## SnSe2 (space group R-3m)
PBEsol, with HSE06's band energies results
electron momentum relaxation time: 26 fs
mobility of electrons along the most favourable axis, calculated with full matrix elements: 150 cm²/Vs
magnitude of the Seebeck coefficient at an electron concentration of 10¹⁸ cm⁻³ in that model: 420 μV/K
conduction-band density-of-states mass from the HSE06 band structure: 0.74 m₀
μe ⊥ c: 150 cm²/Vs
product of the electron mobility and the 3/2 power of the relative DOS effective mass: 87 cm²/Vs